Calculated properties

Si: the Si(001) surface with 2 Ge and 3 H added, structure 4c7435; PBEsol; relative energy (starting structure = 0) 0.22 eV